First-principles data

HfSiTe (space group P3̄m1) | r2SCAN+D4 | magnetic moment 0.00 μB per formula unit
CaAcV₂O₆ (space group Pmc2₁) | DFT (r2SCAN) (remark: the magnetic order is undecided) | net magnetic moment 0.00 μB per formula unit